Crystal & Symmetry & Functional & Principal component of the electric field gradient at the copper site [×10²¹ V/m²] & EFG asymmetry parameter η at the Cu site & Cu quadrupolar coupling magnitude [MHz] & Cu NQR frequency ν_NQR (highest line) [MHz] & Principal component of the electric field gradient at the tin site [×10²¹ V/m²] & EFG asymmetry parameter η at the Sn site \\
\hline
hexagonal ErCuSn & P63/mmc, no. 194 & r²SCAN & 3.55 & 0.00 & 18.9 & 9.43 & 4.00 & 0.00 \\